First-principles data

Formula	Space group	Method	Result
MgInBr3	Cmcm	r2SCAN+rVV10 with independent particles and HSE06's gap	IPA optical dielectric constant 4.47; Abbe no. 15.9; difference in optical absorption threshold between polarizations 0.32 eV; α at λ = 589 nm 0.00 per μm
As4Se5I2	R-3m	r2SCAN+rVV10 with independent particles and HSE06's gap	IPA optical dielectric constant 19.13; difference in optical absorption threshold between polarizations 0.20 eV; α at λ = 589 nm 41.77 per μm